Simulation summary

Crystal, Space group, Case, Theory, Remark, Result
BaAgAuSe2, Cmme, -, r2SCAN + SOC, "The undoped crystal's own electrons and holes change the coefficient by 10 μV/K or more up to 10¹⁸ per cm³ at 900 K, and the second set's often at heavier doping and lower temperature too. Those values hang on the gap, and on giving electrons and holes the same relaxation time. r2SCAN usually makes a gap too narrow. HSE06 gives these bands a gap of 1.26 eV", σaa/τ at zero doping and T = 600 K 0.0015 ×10¹⁸ per Ω m s; σaa/τ at zero doping and T = 900 K 0.048 ×10¹⁸ per Ω m s; ratio of b-axis electrical conductivity to relaxation time at 600 K without doping 0.0019 ×10¹⁸ per Ω m s; ratio of b-axis electrical conductivity to relaxation time at 900 K without doping 0.058 ×10¹⁸ per Ω m s; relaxation-time-normalized electrical conductivity of the undoped crystal parallel to the c axis at 600 K 0.00063 ×10¹⁸ per Ω m s; relaxation-time-normalized electrical conductivity of the undoped crystal parallel to the c axis at 900 K 0.021 ×10¹⁸ per Ω m s
ilmenite TiSnO3, -, -, r2SCAN+rVV10, -, gravimetric heat capacity at constant volume (298 K) 0.451 kJ/(kg K)
SnSiO4, Cmcm, -, r2SCAN, -, formation enthalpy -2.3 eV per atom
NbO2I, Pnma, (100) surface, r2SCAN+D4, -, valence band maximum below the vacuum level 5.9 eV
TlFeH6, R-3, -, PBEsol, not the ground state, magnetic moment per atom 0.2 μB per atom
half-Heusler ThRhSb, -, -, r2SCAN+rVV10, -, formation enthalpy -1.2 eV per atom
neodymium monotelluride (100) [Fm-3m]/cadmium selenide (10-10) [P6_3mc], -, -, r2SCAN+rVV10, this method failed a lab check: work of separation, work of separation (WoS) 0.73 J m-2
K3SiF7, P4/mbm, -, r2SCAN, -, Frohlich constant for electrons 5.91; effective LO phonon energy ħω_LO 35 meV